Simulation summary

WCs6Cl12 [No. 148] by r2SCAN+rVV10 => V/N 43.8 Å³ per atom
Bi3Ba5F [No. 140] by r2SCAN+rVV10 => band gap pressure coefficient -72.6 meV/GPa, theoretical ∂E_g/∂(ln V) 2.03 eV, incompressibility K 27.9 GPa
ordered Ga0.5Al0.5Te [No. 187], holes by HSE06 + spin-orbit coupling => (PF/τ)_max (300 K) 3.5 ×10¹⁰ W/(m K² s), (PF/τ)_max (600 K) 8.9 ×10¹⁰ W/(m K² s)
CdZnSe2 [Cm], Al on Zn's site, site 2a at 0.49 0 0.48, in the growth that favours it most by r2SCAN+rVV10 with HSE06 band edges => defect formation energy at the valence band maximum (q = +1) -1.35 eV, defect formation energy at the valence band maximum (q = 0) 0.48 eV
Nb3GaN6 [No. 146] by r2SCAN => total magnetic moment per atom 0.00 μB/atom
Al3CuP2Te2 [No. 115] by r2SCAN (remark: doubtful) => m_h* (harmonic average over directions) 0.431 m_e
Sn3AlPt4La2 [No. 115] by r2SCAN => density of states at the Fermi level with spin-orbit coupling 0.52 per eV per atom
Al3AuY3 [No. 12] by r2SCAN => elastic shear modulus 43.4 GPa, Young's modulus (Y) 110 GPa, Poisson ratio (ν) 0.26, D_calc 5.51 g/cm^3, incompressibility K 77.3 GPa, universal anisotropy factor A_U 0.19
Au2MgSrGe2 [No. 164] by r2SCAN => density of states at the Fermi level with spin-orbit coupling 0.34 per eV per atom
Ga3IrSc3Ge2(10-10) surface [No. 189], top layer Sc, then Ge by r2SCAN => workfunction 3.60 eV
FeMoNbTa [No. 216] by r2SCAN => CIELAB lightness L* 85, redness (a*) 0.00, b* coordinate in CIELAB colour space 5, chroma C* 5
RhTlNa2O4 [No. 10] by r2SCAN shifted to the HSE06 gap => theoretical onset energy in excess of the band gap E_g 0.64 eV, direct optical absorption onset E_onset at 10 μm⁻¹ 3.04 eV, α_direct at λ = 589 nm 0.00 per μm, theoretical maximum power conversion efficiency of a 0.5 μm thick solar cell from direct absorption 8.1 %